Computed values

At the r2SCAN+D4 level, HfTiSe2S4 (Pm) shows a cell volume of 165.4 Å³ and a number of formula units Z of 1.

At the MACE-MPA-0 (machine-learned potential) level, LaAgN (P4/nmm) (remark: doubtful: it relaxed to a cell whose proportions differ from the given one's by over 8%) shows a unit cell volume (6 atoms) of 147.8 Å³.

At the r²SCAN level, Ag15P4S16Cl3 (I-43d) shows a cell volume of 3320 Å³ and a number of formula units Z of 4.

According to PBEsol, W4Ir4In3Ga (P-43m) has a cell volume (12 atoms) of 219.7 Å³.

At the PET-OMat-S (machine-learned potential) level, Sn4Ge7C5 (Pm) shows a unit cell volume of 305.6 Å³ and a number of atoms in the cell of 16.

According to PET-MAD-S 1.6 (machine-learned potential), titanium monoantimonide (TiSb) (P2_13) has a cell volume of 157.9 Å³ and a number of atoms in the cell of 8.

At the r²SCAN level, strontium orthoplumbate (Sr2PbO4) (I4/mmm) shows a conventional cell volume of 228.3 Å³ and a number of formula units Z of 2.

According to r2SCAN+rVV10, Na3La2NpSe6 (C2/m) has a unit cell volume of 661.4 Å³ and a number of atoms in the cell of 24.

According to Stillinger-Weber (force field), CdHg2S3 (Imm2) has a cell volume of 300.4 Å³ and a number of formula units Z of 2.

According to PBE, common salt (NaCl) has a conventional cell volume of 183.3 Å³ and a number of atoms in the cell of 8.

At the PBEsol level, LiCdSeH (R-3m) shows a unit cell volume (hexagonal axes) of 438.2 Å³ and a number of atoms in the cell of 24.

According to PET-OMAD-S (machine-learned potential), BeHgZn2S4 (R3m) has a unit-cell volume (hexagonal axes, Z = 3) of 461.8 Å³ and a volume per atom of 19.24 Å³.